DFT results

Compound, Space group, Theory, Unit cell volume [Å³], Number of formula units Z
Al2CoFeMn2, #139, HSEsol, 321.3, 4